| Formula | Functional | Remark | Result |
|---|---|---|---|
| 2D heterostructure BiBrTe/TiNBr | r2SCAN+rVV10 with HSE06 band edges | this method failed a lab check: barrier for holes | valence-band offset (TiNBr minus BiBrTe) -1.021 eV |
| 2D heterostructure Mo0.25W0.75Se2/HfSe2 | r2SCAN+rVV10 with HSE06 band edges | this method failed a lab check: barrier for holes | valence-band offset (HfSe2 minus Mo0.25W0.75Se2) -0.484 eV |
| 2D heterostructure WTe2/HfSeS | r2SCAN+rVV10 with HSE06 band edges | unreliable, as it has next to no gap; this method failed a lab check: barrier for holes | valence-band offset (HfSeS minus WTe2) -1.322 eV |
| 2D heterostructure SnS2/arsenene | r2SCAN+rVV10 with HSE06 band edges | this method failed a lab check: barrier for holes | valence-band offset (arsenene minus SnS2) 1.71 eV |